First-principles data

We ran r2SCAN+rVV10 on AmAuRaSe$_3$ in Cmcm, orthorhombic and found that its resistivity–mean free path product along the worst axis is 182 ×10⁻¹⁶ Ω m² and its transport spin polarization is 100 %.
When Y8As4PSe3 in R-3m is calculated with r²SCAN, the shortest Y–As bond length is 2.85 Å, the shortest Y–P bond length is 2.86 Å and the shortest Y–Se bond length is 2.93 Å.